{"compound": "Sr2PrY2As4Br", "space_group": "R-3m", "method": "r2SCAN+rVV10", "formation energy per atom [eV atom⁻¹]": -1.8}
{"compound": "Ca6Cu2AuBi3", "space_group": "Immm", "method": "r2SCAN+SOC", "remark": "doubtful: it includes the strain energy of another functional's geometry", "formation energy per atom [eV atom⁻¹]": -0.6}
{"compound": "KMnSe2", "space_group": "I-4m2", "method": "vdW-DF-cx", "remark": "doubtful: it includes the strain energy of another functional's geometry", "formation energy per atom [eV atom⁻¹]": -0.6}
{"compound": "Sr2AuSb", "space_group": "Amm2", "method": "vdW-DF3-opt2", "formation energy per atom [eV atom⁻¹]": -0.9}
{"compound": "In3GaP2Sb2", "space_group": "R3m", "method": "HSE06", "remark": "doubtful: it includes the strain energy of another functional's geometry", "formation energy per atom [eV atom⁻¹]": -0.3}
{"compound": "VCrN", "space_group": "P-31m", "system": "2 + 2 superlattice", "method": "LDA", "formation energy per atom [eV atom⁻¹]": -1.0}
{"compound": "SrCo2B2", "space_group": "I4/mmm", "method": "r2SCAN", "formation energy per atom [eV atom⁻¹]": -0.3}
{"compound": "Y2Zr", "space_group": "C2/m", "method": "r2SCAN", "formation energy per atom [eV atom⁻¹]": 0.1}
{"compound": "AlTi", "space_group": "Cmme", "method": "mBEEF", "remark": "doubtful: it includes the strain energy of another functional's geometry", "formation energy per atom [eV atom⁻¹]": -0.2, "expt.": "AlTi (P4/mmm): formation enthalpy -75 kJ/mol, or -0.39 eV/atom"}
{"compound": "Cs2BeO2", "space_group": "P2_1/c", "method": "r2SCAN+rVV10", "formation energy per atom [eV atom⁻¹]": -2.0}
{"compound": "HfSnSe4", "space_group": "C2/m", "method": "rev-vdW-DF2", "formation energy per atom [eV atom⁻¹]": -0.8}
{"compound": "NaAg2US4", "space_group": "I-4m2", "method": "r2SCAN", "formation energy per atom [eV atom⁻¹]": -1.0}
{"compound": "Ca2NbO4", "space_group": "Pbca", "method": "r2SCANh", "formation energy per atom [eV atom⁻¹]": -3.1}
{"compound": "Ag2HgSiS4", "space_group": "Pmn2_1", "method": "r2SCAN", "formation energy per atom [eV atom⁻¹]": -0.4}
{"compound": "YNi3", "space_group": "R-3m", "method": "r2SCAN", "formation energy per atom [eV atom⁻¹]": -0.3}
{"compound": "V6SnSb", "space_group": "Amm2", "method": "r2SCAN", "formation energy per atom [eV atom⁻¹]": -0.1}